Computed values

Task: estimate the PBE result for the Au-Ag compound AuAg in P4/mmm, #123.
Answer: volume of the unit cell 35.48 Å³ and number of atoms in the cell 2